{"compound": "Cd1 Cl2 Cu2 O8 Te3", "space_group": "P2/c", "method": "hybrid DFT (HSE06)", "theoretical least direct gap [eV]": 3.89, "theoretical band gap with spin-orbit coupling [eV]": 3.88}
{"compound": "Br6 La1 Mg1 Tl1", "space_group": "P-31c", "method": "r2SCAN+rVV10", "highest NQR line (Br) [MHz]": 37.8}
{"compound": "As6 O24 Sr1 Ti4", "space_group": "R-3", "method": "DFT (r2SCAN)", "volume [Å³ per atom]": 14.1}
{"compound": "GaAs/In0.125Al0.875P0.875Sb0.125 heterojunction on GaAs(001)", "method": "HSE06 with spin–orbit coupling", "electron barrier from the first layer into the second [eV]": -0.103, "hole barrier from the first layer into the second [eV]": 0.536, "theoretical first layer's gap [eV]": 1.304, "theoretical second layer's gap [eV]": 1.737}
{"compound": "Co1 Cr1 Ir2", "space_group": "Amm2", "method": "DFT (r2SCAN)", "sizes of spin moments (with spin-orbit coupling, Cr) [μB]": 2.46, "sizes of spin moments (with spin-orbit coupling, Co) [μB]": 1.98, "sizes of spin moments (with spin-orbit coupling, Ir) [μB]": 0.48, "net spin moment (with spin-orbit coupling) [μB per formula unit]": 0.28}
{"compound": "KSn(SO4)F", "space_group": "P-1", "method": "DFT (r2SCAN)", "electronic permittivity": 2.73, "ionic permittivity": 9.93, "refractive index": 1.65, "birefringence": 0.104, "reflectance below the gap": 0.061, "electronic polarisability [Å³ per formula unit]": 11.6}
{"compound": "CsNiThSe3", "space_group": "P-1", "method": "r2SCAN+rVV10 shifted to the HSE06 gap", "refractive index at long wavelengths": 2.43, "electronic permittivity": 5.92, "refractive index at 589 nm": 2.26, "birefringence at long wavelengths": 0.437, "birefringence at 589 nm": 0.789, "onset of direct absorption at 1 per μm [eV]": 1.83}
{"compound": "Sc8PdAu2", "space_group": "C2/m", "method": "DFT (r2SCAN)", "mean Bader charge (Sc) [e]": 1.28, "mean Bader charge (Pd) [e]": -3.51, "mean Bader charge (Au) [e]": -3.35}